r2SCAN gives FeGa2Sn in No. 123 a net moment per formula unit of 0.00 μB.

r2SCAN gives Eu2Co4AsP3 in No. 38 (remark: doubtful: it relaxed to a cell whose proportions differ from the given one's by over 8%; another spin order may be lower) a net moment per formula unit of 16.82 μB.

r2SCAN predicts that Pt4ZnB2 in No. 164 has a net moment per formula unit of 0.00 μB.

PBEsol gives TaNb5InBi in No. 25 a net moment per formula unit of 0.00 μB.

r2SCAN predicts that LaAlH6 in No. 166 has a net moment per formula unit of 0.00 μB.

r2SCAN predicts that Sc6MnNi in No. 160 has a net moment per formula unit of 0.00 μB.

r2SCAN gives LaCu2Sn2 in P4/nmm a net moment per formula unit of 0.00 μB.

r²SCAN+rVV10 predicts that MgTiVO4 in P4122 has a net moment per formula unit of 0.00 μB.

r2SCAN predicts that Mg31AuC48 in Cm has a net moment per formula unit of 0.00 μB.

r²SCAN+rVV10 gives silver(I) selenide in No. 194 a net moment per formula unit of 0.00 μB.

r2SCAN predicts that Li3YPu2S6 in No. 12 has a net moment per formula unit of 0.00 μB.

r2SCAN predicts that Sc2SnS4 in No. 10 has a net moment per formula unit of 0.00 μB.